## Cu2NiO4 (space group C2/c, No. 15)
r²SCAN+U results
vibrational free energy at 50 K: 70 meV/atom
vibrational free energy at 100 K: 68 meV/atom
vibrational free energy at 200 K: 61 meV/atom
vibrational free energy at 298 K: 46 meV/atom
vibrational free energy at 600 K: -35 meV/atom
vibrational free energy at 1000 K: -197 meV/atom